Calculated properties

1. orthorhombic Mn2HoO5 (Pbam): r²SCAN+U electron density-of-states effective mass 4.6 mₑ, N_c at room temperature 2.5e+20 cm^-3, ΔE to next CB (same spin) 0.00 eV, hole effective mass m_p* 6.4 mₑ, hole density-of-states effective mass 6.8 mₑ, valence-band effective DOS at room temperature 4.5e+20 cm^-3
2. phenacite-type Ge3N4: r2SCAN meta-GGA electron density-of-states effective mass 0.26 mₑ, N_c at room temperature 3.3e+18 cm^-3, energy offset of the second conduction band from the first 1.30 eV, hole effective mass m_p* 3.1 mₑ, hole density-of-states effective mass 5.8 mₑ, valence-band effective DOS at room temperature 3.5e+20 cm^-3
3. orthorhombic ZnLa2S4 (Pnma): r²SCAN+rVV10 electron density-of-states effective mass 2.7 mₑ, N_c at room temperature 1.1e+20 cm^-3, energy offset of the second conduction band from the first 0.00 eV, hole effective mass m_p* 2.0 mₑ, hole density-of-states effective mass 2.6 mₑ, valence-band effective DOS at room temperature 1.1e+20 cm^-3
4. hexagonal WTiZnBa3O9 (P63mc): r2SCAN meta-GGA electron density-of-states effective mass 1.6 mₑ, N_c at room temperature 5e+19 cm^-3, energy offset of the second conduction band from the first 0.13 eV, hole effective mass m_p* 2.9 mₑ, hole density-of-states effective mass 6.8 mₑ, valence-band effective DOS at room temperature 4.5e+20 cm^-3
5. K2AgCuCl4 (Imma): r²SCAN+rVV10 electron density-of-states effective mass 0.47 mₑ, N_c at room temperature 8.1e+18 cm^-3, energy offset of the second conduction band from the first 1.64 eV, hole effective mass m_p* 27 mₑ, hole density-of-states effective mass 20 mₑ, valence-band effective DOS at room temperature 2.3e+21 cm^-3
6. orthorhombic Ir2TaScSb2 (Pmn21): r2SCAN meta-GGA electron density-of-states effective mass 1.0 mₑ, N_c at room temperature 2.6e+19 cm^-3, energy offset of the second conduction band from the first 0.00 eV, hole effective mass m_p* 0.64 mₑ, hole density-of-states effective mass 1.5 mₑ, valence-band effective DOS at room temperature 4.8e+19 cm^-3
7. monoclinic Cd2Ba2As3 (C2/m): r²SCAN+rVV10 electron density-of-states effective mass 0.41 mₑ, N_c at room temperature 6.6e+18 cm^-3, energy offset of the second conduction band from the first 0.42 eV, hole effective mass m_p* 0.42 mₑ, hole density-of-states effective mass 1.1 mₑ, valence-band effective DOS at room temperature 2.9e+19 cm^-3
8. triclinic C11H11CuN3O8 (P-1): r²SCAN+rVV10 electron density-of-states effective mass 20 mₑ, N_c at room temperature 2.2e+21 cm^-3, ΔE to next CB (same spin) 0.18 eV, hole density-of-states effective mass 18 mₑ, valence-band effective DOS at room temperature 2e+21 cm^-3, VB1–VB2 splitting in the spin channel of the VBM 0.11 eV
9. orthorhombic BeGdKSe3 (Cmcm): r²SCAN+rVV10 electron density-of-states effective mass 0.82 mₑ, N_c at room temperature 1.9e+19 cm^-3, ΔE to next CB (same spin) 0.11 eV, hole effective mass m_p* 0.77 mₑ, hole density-of-states effective mass 2.0 mₑ, valence-band effective DOS at room temperature 6.9e+19 cm^-3
10. A-site-ordered perovskite Fe4Cu3ErO12: r²SCAN+U electron density-of-states effective mass 28 mₑ, N_c at room temperature 3.8e+21 cm^-3, ΔE to next CB (same spin) 0.00 eV, hole effective mass m_p* 2.3 mₑ, hole density-of-states effective mass 4.4 mₑ, valence-band effective DOS at room temperature 2.3e+20 cm^-3
11. triclinic V2LuO6 (P-1): r²SCAN+U electron density-of-states effective mass 17 mₑ, N_c at room temperature 1.8e+21 cm^-3, ΔE to next CB (same spin) 0.00 eV, hole effective mass m_p* 17 mₑ, hole density-of-states effective mass 18 mₑ, valence-band effective DOS at room temperature 1.9e+21 cm^-3
12. rhombohedral RuKCl6 (R-3): r²SCAN+rVV10 electron density-of-states effective mass 8.0 mₑ, N_c at room temperature 5.6e+20 cm^-3, ΔE to next CB (same spin) 0.00 eV, hole effective mass m_p* 4.5 mₑ, hole density-of-states effective mass 11 mₑ, valence-band effective DOS at room temperature 9e+20 cm^-3
13. C10H8CaCuO11 (C2/c): r²SCAN+rVV10 electron density-of-states effective mass 9.9 mₑ, N_c at room temperature 7.8e+20 cm^-3, ΔE to next CB (same spin) 0.00 eV, absolute energy difference between the majority- and minority-spin conduction band edges 1.21 eV, hole effective mass m_p* 9.6 mₑ, hole density-of-states effective mass 8.1 mₑ
14. monoclinic C12H12I2N2Zn (C2/c): r²SCAN+rVV10 electron density-of-states effective mass 13 mₑ, N_c at room temperature 1.2e+21 cm^-3, energy offset of the second conduction band from the first 0.00 eV, hole effective mass m_p* 3.3 mₑ, hole density-of-states effective mass 5.2 mₑ, valence-band effective DOS at room temperature 3e+20 cm^-3
15. monoclinic C16H14CoN8 (P21/c): r²SCAN+rVV10 electron density-of-states effective mass 2.6 mₑ, N_c at room temperature 1.1e+20 cm^-3, ΔE to next CB (same spin) 0.00 eV, absolute energy difference between the majority- and minority-spin conduction band edges 1.35 eV, hole effective mass m_p* 3.2 mₑ, hole density-of-states effective mass 5.5 mₑ
16. tetragonal AuAgF4 (I4/mcm): r2SCAN meta-GGA electron density-of-states effective mass 3.7 mₑ, N_c at room temperature 1.8e+20 cm^-3, energy offset of the second conduction band from the first 0.00 eV, hole effective mass m_p* 4.2 mₑ, hole density-of-states effective mass 6.5 mₑ, valence-band effective DOS at room temperature 4.2e+20 cm^-3
17. rhombohedral CdK2GeBr6 (R3): r²SCAN+rVV10 electron density-of-states effective mass 0.77 mₑ, N_c at room temperature 1.7e+19 cm^-3, energy offset of the second conduction band from the first 2.00 eV, hole effective mass m_p* 0.83 mₑ, hole density-of-states effective mass 2.3 mₑ, valence-band effective DOS at room temperature 9e+19 cm^-3
18. tetragonal Cs3PCl7 (P4/mbm): r²SCAN+rVV10 electron density-of-states effective mass 5.6 mₑ, N_c at room temperature 3.3e+20 cm^-3, ΔE to next CB (same spin) 0.00 eV, hole effective mass m_p* 17 mₑ, hole density-of-states effective mass 13 mₑ, valence-band effective DOS at room temperature 1.1e+21 cm^-3
19. Ba4RhAsI2 (P2/m): r²SCAN+rVV10 electron density-of-states effective mass 1.3 mₑ, N_c at room temperature 3.9e+19 cm^-3, energy offset of the second conduction band from the first 0.58 eV, hole effective mass m_p* 2.8 mₑ, hole density-of-states effective mass 3.4 mₑ, valence-band effective DOS at room temperature 1.6e+20 cm^-3
20. trigonal VKAsI6 (P312): r²SCAN+U+rVV10 electron density-of-states effective mass 3.8 mₑ, N_c at room temperature 1.9e+20 cm^-3, ΔE to next CB (same spin) 0.01 eV, hole effective mass m_p* 7.9 mₑ, hole density-of-states effective mass 9.1 mₑ, valence-band effective DOS at room temperature 6.9e+20 cm^-3
21. La3NBr6 (Pbca): r²SCAN+rVV10 electron density-of-states effective mass 11 mₑ, N_c at room temperature 9e+20 cm^-3, energy offset of the second conduction band from the first 0.00 eV, hole effective mass m_p* 3.4 mₑ, hole density-of-states effective mass 3.8 mₑ, valence-band effective DOS at room temperature 1.9e+20 cm^-3
22. monoclinic Fe2Ca3Si4O14 (C2/c): r²SCAN+U electron density-of-states effective mass 22 mₑ, N_c at room temperature 2.6e+21 cm^-3, ΔE to next CB (same spin) 0.00 eV, absolute energy difference between the majority- and minority-spin conduction band edges 0.07 eV, hole effective mass m_p* 3.5 mₑ, hole density-of-states effective mass 3.1 mₑ
23. tetragonal TaK2Cl6 (I4/mmm): r²SCAN+rVV10 electron density-of-states effective mass 2.7 mₑ, N_c at room temperature 1.1e+20 cm^-3, ΔE to next CB (same spin) 0.04 eV, hole effective mass m_p* 36 mₑ, hole density-of-states effective mass 16 mₑ, valence-band effective DOS at room temperature 1.7e+21 cm^-3
24. rhombohedral RuNb3P6O24 (R3): r2SCAN meta-GGA electron density-of-states effective mass 7.5 mₑ, N_c at room temperature 5.2e+20 cm^-3, ΔE to next CB (same spin) 0.15 eV, absolute energy difference between the majority- and minority-spin conduction band edges 0.18 eV, hole density-of-states effective mass 15 mₑ, valence-band effective DOS at room temperature 1.5e+21 cm^-3